Computed values

Formula  Space group  System  Functional  Remark  Result
amorphous BeGeO3 on GaN  -  -  r2SCAN with hybrid band edges  a learned potential made the glass  valence band lineup (GaN measured from BeGeO$_{3}$) 1.837 eV
CsHoSnCl$_{6}$  P312  -  r2SCAN+rVV10 shifted to the HSE06 gap  -  real part of the refractive index at 589 nm with the electric field perpendicular to c 1.81; refractive index n$_{c}$ at 589 nm 1.76
Mg$_{5}$Pd$_{4}$Al  P4/mmm  -  r2SCAN meta-GGA  -  Pd-4d N(E$_{F}$) per eV per Pd atom 0.16; Al-3p N(E$_{F}$) per eV per Al atom 0.39
Ca$_{4}$MgNb$_{3}$N$_{8}$  R$\bar{3}$m  -  r2SCAN meta-GGA  -  elastic modulus c$_{11}$ 373 GPa; elastic modulus c$_{12}$ 95.0 GPa; elastic modulus c$_{13}$ 85.9 GPa; elastic modulus c$_{33}$ 391 GPa; elastic modulus c$_{44}$ 133 GPa; elastic modulus c$_{14}$ -6.0 GPa
PdSe$_{2}$/MoTeS bilayer  -  -  r2SCAN+rVV10 with HSE06 band edges  this method failed a lab check: barrier for holes  valence band lineup (MoTeS measured from PdSe$_{2}$) -0.200 eV
Hf$_{6}$Sn$_{2}$P  P$\bar{6}$2m  -  r2SCAN meta-GGA  metallic, and in good metals electrons carry most of the heat  B/G ratio 1.99; speed of sound (longitudinal) 4.31 km/s; shear wave velocity 2.36 km/s; average speed of sound 2.63 km/s; Debye characteristic temperature 286 K; κ$_{L}$,min 0.67 W/(m K)
zincblende BeS  -  +3% biaxial strain parallel to (001)  PET-OMat-S (machine-learned potential)  -  atomic volume 15.0 Å³ per atom
NaAuO$_{2}$  Cmcm  Ni-on-Au substitution, 1 of 8 replaced  r2SCAN meta-GGA  -  substitutional energy -1.68 eV